DFT results

elpasolite Cs2NaBiF6, element: F by r²SCAN, harmonic -> r2SCAN-calculated lowest optical vibrational frequency at Γ (minus sign for imaginary modes) 64 cm^-1, highest Γ-point phonon frequency without LO-TO splitting (r2SCAN) 452 cm^-1, r2SCAN frequency of the softest cell-doubling mode (imaginary shown as negative) 42 cm^-1, softest unstable phonon frequency calculated with the r2SCAN functional (negative, or 0 if there is none) 0 cm^-1, ω_max (r2SCAN) 452 cm^-1, ⟨ωph⟩ (r2SCAN) 157 cm^-1
BaNb2O6 (R3m) by r²SCAN, harmonic -> r2SCAN-calculated lowest optical vibrational frequency at Γ (minus sign for imaginary modes) 139 cm^-1, highest Γ-point phonon frequency without LO-TO splitting (r2SCAN) 902 cm^-1, r2SCAN frequency of the softest cell-doubling mode (imaginary shown as negative) 83 cm^-1, softest unstable phonon frequency calculated with the r2SCAN functional (negative, or 0 if there is none) 0 cm^-1, ω_max (r2SCAN) 902 cm^-1, ⟨ωph⟩ (r2SCAN) 340 cm^-1
CuPdTe2 (P-3m1) by r²SCAN, harmonic -> r2SCAN-calculated lowest optical vibrational frequency at Γ (minus sign for imaginary modes) 70 cm^-1, highest Γ-point phonon frequency without LO-TO splitting (r2SCAN) 170 cm^-1, r2SCAN frequency of the softest cell-doubling mode (imaginary shown as negative) 38 cm^-1, softest unstable phonon frequency calculated with the r2SCAN functional (negative, or 0 if there is none) 0 cm^-1, ω_max (r2SCAN) 174 cm^-1, ⟨ωph⟩ (r2SCAN) 99 cm^-1
Sc5Ge4 (Pnma) by r²SCAN, harmonic -> r2SCAN-calculated lowest optical vibrational frequency at Γ (minus sign for imaginary modes) 35 cm^-1, highest Γ-point phonon frequency without LO-TO splitting (r2SCAN) 279 cm^-1, r2SCAN frequency of the softest cell-doubling mode (imaginary shown as negative) 23 cm^-1, softest unstable phonon frequency calculated with the r2SCAN functional (negative, or 0 if there is none) 0 cm^-1, ω_max (r2SCAN) 279 cm^-1, ⟨ωph⟩ (r2SCAN) 176 cm^-1
Sc3AlC4 (Immm) by r²SCAN, harmonic -> r2SCAN-calculated lowest optical vibrational frequency at Γ (minus sign for imaginary modes) 237 cm^-1, highest Γ-point phonon frequency without LO-TO splitting (r2SCAN) 1091 cm^-1, r2SCAN frequency of the softest cell-doubling mode (imaginary shown as negative) 136 cm^-1, softest unstable phonon frequency calculated with the r2SCAN functional (negative, or 0 if there is none) 0 cm^-1, ω_max (r2SCAN) 1091 cm^-1, ⟨ωph⟩ (r2SCAN) 419 cm^-1